intermetallic Y₃Ni₂Zn₉ (#71) by PBEsol+DMFT at 600 K with a fixed double counting → relative DMFT spectral weight of the magnetic ions at the poorer gap edge (taken as 0 for no gap or a gap set by a wide band) 0.00 %, electronic heat capacity coefficient by DMFT 24 mJ/(mol K²)
Ti2ReIr (P4/mmm) by r2SCAN+DMFT at 600 K with a fixed double counting → relative DMFT spectral weight of the magnetic ions at the poorer gap edge (taken as 0 for no gap or a gap set by a wide band) 0.00 %, electronic heat capacity coefficient by DMFT 2.4 mJ/(mol K²)
Ti₄CN₂ (#63) by PBEsol+DMFT at 600 K with a fixed double counting → relative DMFT spectral weight of the magnetic ions at the poorer gap edge (taken as 0 for no gap or a gap set by a wide band) 0.00 %, electronic heat capacity coefficient by DMFT 5.74 mJ/(mol K²)
intermetallic La₂Co₂In (#65), double counting: fixed, bands: r2scan, kelvin: 600 by r2SCAN+DMFT at 600 K with a fixed double counting → relative DMFT spectral weight of the magnetic ions at the poorer gap edge (taken as 0 for no gap or a gap set by a wide band) 0.00 %, electronic heat capacity coefficient by DMFT 15 mJ/(mol K²)